Computed values

formula & space group & theory & result \\
\hline
B$_3$TiV & #63 & r2SCAN meta-GGA & crystal density 4.95 g/cm^3; cohesive energy E$_c$ 6.43 eV atom⁻¹; DOS(E$_F$) 0.233 per eV per atom \\
CoO$_8$P$_2$Sr$_2$ & #14 & r2SCAN+U & shear modulus G 31.9 GPa; modulus of elasticity 83.9 GPa; Poisson ratio 0.31; crystal density 4.00 g/cm^3; bulk modulus −V(∂P/∂V) 72.6 GPa; universal anisotropy factor A$_U$ 0.56 \\